IrRu (P-6m2) / LDA+SOC / unit cell volume (2 atoms) 27.11 Å³ / volume per atom 13.55 Å³
GaZnLi (P6<sub>3</sub>/mmc) / r²SCAN / unit cell volume 93.24 Å³ / number of formula units Z 2
TiS (P-6m2) / GGA-PBEsol / unit cell volume 28.61 Å³ / number of atoms in the cell 2
chalcopyrite ZnSnAs2 (I-42d) / r²SCAN / unit cell volume (Z = 4) 404.7 Å³
CsCl-type RuV / optB88-vdW / unit cell volume (Z = 1) 27.06 Å³
TlHBr<sub>2</sub> (I4/mcm) / MACE-MPA-0 (machine-learned potential) / unit cell volume (Z = 4) 487.5 Å³ / volume per atom 30.47 Å³
CuSr<sub>2</sub>O<sub>2</sub>F<sub>2</sub> (I4/mmm) / HSE / unit cell volume 199.0 Å³ / number of formula units Z 2 / volume per atom 14.21 Å³
CsGaUO<sub>10</sub>P<sub>2</sub> (P-1) / r²SCAN / unit cell volume 520.5 Å³ / number of atoms in the cell 30 / volume per atom 17.35 Å³
Zr2Ga (I4/mcm) / HSE06+D3 / unit cell volume 231.6 Å³ / number of formula units Z 4
Na3La2PuTe6 (C2/m) / r2SCAN+rVV10 / unit cell volume (24 atoms) 805.7 Å³
farringtonite (magnesium orthophosphate) / PET-OMATPES (a learned potential that was trained on r2SCAN), at its own relaxed structure and not DFT's / unit cell volume (26 atoms) 314.9 Å³
samarium orthoniobate (SmNbO<sub>4</sub>) (C2/c) / GGA-PBE / unit cell volume (24 atoms) 319.7 Å³
GeSi11 (Cm) / GGA-PBE / unit cell volume (24 atoms) 496.1 Å³
L12 TiPd3 (Pm-3m) / GGA-PBE / unit cell volume (4 atoms) 60.39 Å³
PbSnSTe (R3m) / optB88-vdW / unit cell volume (hexagonal axes, 12 atoms) 376.6 Å³ / volume per atom 31.38 Å³
CoCrO<sub>3</sub> (R3c) / PET-OMat-S (machine-learned potential) (remark: not the ground state) / unit cell volume (hexagonal axes) 282.9 Å³ / number of formula units Z 6
Co<sub>2</sub>ThB<sub>2</sub>N (I4/mmm) / r²SCAN / unit cell volume 130.3 Å³ / number of formula units Z 2 / volume per atom 10.86 Å³
ordered Mg<sub>0.2</sub>Cd<sub>0.2</sub>Zn<sub>0.6</sub>Se (Imm2) / LDA / unit cell volume 469.9 Å³ / number of atoms in the cell 20 / volume per atom 23.49 Å³
Ba2Sr(O2)3 (Immm) / HSE / unit cell volume 282.4 Å³ / number of atoms in the cell 18
Nb5Mo (Cmmm) / HSE / unit cell volume 208.4 Å³ / number of formula units Z 2
VTiO<sub>4</sub> (Pmmm) / CHGNet 0.3.0 (machine-learned potential) / unit cell volume 126.2 Å³ / number of atoms in the cell 12
NiCoFe<sub>2</sub> (I4/mmm) / GGA-PBE / unit cell volume 90.87 Å³ / number of formula units Z 2 / volume per atom 11.36 Å³
Mg5Cd3Se8 (P222) / PET-MAD-S 1.6 (machine-learned potential) / unit cell volume 435.2 Å³ / number of formula units Z 1
Rh<sub>4</sub>SbTe<sub>3</sub> (P1) / r²SCAN / unit cell volume (Z = 1) 162.2 Å³ / volume per atom 20.28 Å³
lead manganese tungstate (R3, #146) / r2SCAN+U / unit cell volume (hexagonal axes) 404.1 Å³ / number of formula units Z 3
Sn<sub>3</sub>Cd<sub>4</sub>S<sub>7</sub> (Imm2) / r²SCAN / unit cell volume 620.6 Å³ / number of atoms in the cell 28
Rh<sub>4</sub>Ti (I4/m) / GGA-PBEsol / unit cell volume 137.5 Å³ / number of formula units Z 2 / volume per atom 13.75 Å³
Al<sub>4</sub>PtGe<sub>5</sub> (P-1) / r²SCAN / unit cell volume (80 atoms) 1630 Å³
ordered In<sub>0.5</sub>Al<sub>0.5</sub>P<sub>0.25</sub>As<sub>0.75</sub> (Pmm2) / PET-OMat-S (machine-learned potential) / unit cell volume (8 atoms) 204.6 Å³ / volume per atom 25.57 Å³
AgCu<sub>7</sub> (Cmmm) / r²SCAN / unit cell volume 195.2 Å³ / number of atoms in the cell 16
Ga<sub>2</sub>In<sub>3</sub>Tl<sub>3</sub>C<sub>6</sub> (Pm) / r²SCAN / unit cell volume 239.8 Å³ / number of atoms in the cell 14
antiperovskite GaCr<sub>3</sub>N (Pm-3m) / GGA-PBE / unit cell volume (Z = 1) 55.96 Å³ / volume per atom 11.19 Å³